First-principles data

BaCdSb2 (I4/mmm) | r2SCAN+rVV10 | 5p-projected electron count per Ba site in the occupied bands: 6.0 | centroid of the occupied Ba 5p PDOS (EF = 0): -13.58 eV | 4d-projected electron count per Cd site in the occupied bands: 10 | centroid of the occupied Cd 4d PDOS (EF = 0): -9.39 eV | 5s-projected electron count per Sb site in the occupied bands: 1.8 | centroid of the occupied Sb 5s PDOS (EF = 0): -8.94 eV
LaOBr on GeH | r2SCAN+rVV10 | adhesion energy: 7.21 meV Å⁻² | interlayer separation: 2.73 Å | interlayer dipole step: -0.0459 eV
Sr2LuSbO6 (C2/m, no. 12) | HSE06+BSE (remark: doubtful) | binding energy Eb of the lowest-energy direct exciton: 0.671 eV | refractive index at 589 nm including excitonic effects: 1.974
In2PAs(100) surface (Pmn2_1, no. 31), 10.6 Å film | GGA-PBEsol | surface EA: 4.15 eV
Ba3Sr (P4/mmm) | r2SCAN-L | average Fermi velocity: 2.502 10⁵ m/s
Ba2Mn2O5 (Imma, no. 74) | HSE06 | calculated Eg (one spin channel): 3.53 eV
Ba3Au3C16 (Pmm2) | r2SCAN+rVV10 | V/N: 14.6 Å³ per atom
FeNi2Zn (I4/mmm, no. 139) | r²SCAN | zz component of the Zn electric-field-gradient tensor in its principal axis system: 0.10 ×10²¹ V/m² | Zn quadrupolar asymmetry parameter ηQ: 0.00 | Zn NQCC (absolute value): 0.302 MHz | maximum zinc nuclear quadrupole resonance (NQR) frequency: 0.090 MHz
TaCo2B2 (P2_1/m, no. 11) | r²SCAN | Re εr at 633 nm wavelength: 1.8 | Im(ε) at 633 nm: 25
SrIr2Sn2 (P4/nmm, no. 129) | r²SCAN | formation enthalpy: -0.52 eV per atom
film of trigonal SnS2 (0001) on cubic ZrO2 (111) | r2SCAN+rVV10 | W_sep: 0.451 J/m2 | closest atomic contact across the interface: 3.23 Å | dipole potential step across the interface: -0.464 eV
SrMg16Al12 (R3m, no. 160) | r²SCAN | mean Bader effective charge QB of Sr: 1.08 e | mean Bader effective charge QB of Mg: 1.33 e | mean Bader effective charge QB of Al: -1.87 e